Computed values

We ran PET-OMat-S (machine-learned potential) on Al₃AsSb₂ (No. 44) and found that its unit cell volume (12 atoms) is 333.9 Å³.
We ran r²SCAN on PbNi (No. 129) and found that its unit cell volume (Z = 6) is 249.7 Å³.
When Sn₂CdBeAs₄ (No. 5) is calculated with PET-OMAD-S (machine-learned potential), the unit cell volume (Z = 2) is 396.3 Å³.
When PbGeCSe (R3m) is calculated with rev-vdW-DF2, the unit cell volume (hexagonal axes) is 239.9 Å³ and the number of formula units Z is 3.
We ran r²SCAN+SOC on Sn3SiGe4 (R3m) and found that its unit cell volume (hexagonal axes) is 646.9 Å³, its number of atoms in the cell is 24 and its volume per atom is 26.95 Å³.
When AlZrSr₂O₆ (No. 225) is calculated with SCAN, the unit cell volume is 497.0 Å³, the number of atoms in the cell is 40 and the volume per atom is 12.43 Å³.
When Co₃ZrB₄ (No. 176) is calculated with PBE, the unit cell volume (16 atoms) is 147.5 Å³.
We ran r²SCAN on NbTi₂C₃ (No. 71) and found that its unit cell volume is 126.4 Å³ and its number of formula units Z is 2.